Computed values

formula	space group	method	result
MgCdSb$_4$	F222	r2SCAN+rVV10	cell volume (72 atoms) 2242 Å³
Y$_2$Te$_5$	Cmcm	hybrid DFT (HSE06)	unit-cell volume 842.0 Å³; number of formula units Z 4
BaSr2Nb3O9	P4/mmm	DFT (PBE)	unit-cell volume (15 atoms) 205.2 Å³
PbHgSTe	I$\bar{4}$m2	hybrid DFT (HSE06)	unit cell volume (16 atoms) 443.6 Å³; volume per atom 27.73 Å³
B$_4$P$_2$AsSb	P$\bar{4}$m2	GFN1-xTB (tight binding)	unit cell volume 106.6 Å³; number of atoms in the cell 8
RbAlH$_2$	Cmcm	DFT (r2SCAN)	cell volume V 341.1 Å³; number of formula units Z 4
Ca$_3$CSe	Pnma	DFT (r2SCAN)	volume of the unit cell (Z = 4) 475.4 Å³; volume per atom 23.77 Å³
CoNiGeSi	Pmc2$_1$	DFT (PBE)	unit cell volume 102.1 Å³; number of formula units Z 2